DFT results

HfGeTe4 (space group Cmc21) was studied in rev-vdW-DF2, where its unit cell volume (Z = 4) equals 704.0 Å³.